DFT results

When triclinic Y4Al3GaO12 in P-1 is calculated with DFT-PBEsol, the cell volume V is 206.7 Å³, the number of formula units Z is 1 and the volume per atom is 10.34 Å³.
When Na3Bi2CrSe6 in C2/m is calculated with r2SCAN+rVV10, the cell volume V is 587.8 Å³, the number of atoms in the cell is 24 and the volume per atom is 24.49 Å³.
When GaTi2VO8 in Cmce is calculated with r2SCAN+rVV10, the cell volume V is 976.3 Å³, the number of formula units Z is 8 and the volume per atom is 10.17 Å³.
When Zn3Hg3S4Se2 in P1 is calculated with r2SCAN+D3(BJ)-ATM, the cell volume V is 280.2 Å³, the number of atoms in the cell is 12 and the volume per atom is 23.35 Å³.
When trigonal RuIr2Si2 in P-3m1 is calculated with DFT (LDA), the cell volume V (Z = 1) is 68.96 Å³.
When trigonal RbNiPF6 in P3 is calculated with DFT-PBEsol, the cell volume V (9 atoms) is 157.7 Å³.
We ran PET-OMat-S+D3(BJ) (machine-learned potential) on tetragonal Cs2CdCl2Br2 in I4/mmm and found that its cell volume V is 501.5 Å³ and its number of atoms in the cell is 14.
When orthorhombic Rb2LiSb in Cmcm is calculated with r2SCAN+rVV10, the cell volume V is 618.2 Å³ and the number of atoms in the cell is 16.
We ran DFT-r2SCAN on hexagonal La5As3Te in P63/mcm and found that its cell volume V is 519.8 Å³ and its number of formula units Z is 2.
When trigonal Ga2AlP3 in P3m1 is calculated with DFT (LDA), the cell volume V (Z = 1) is 120.5 Å³.
We ran DFT (LDA) on CaMg2CdTe2Se2 in I4/mmm and found that its cell volume V is 385.8 Å³ and its number of formula units Z is 2.
When orthorhombic ordered Ba0.5Ca0.5PtGa2 in Amm2 is calculated with DFT-r2SCAN, the cell volume V (16 atoms) is 350.4 Å³ and the volume per atom is 21.90 Å³.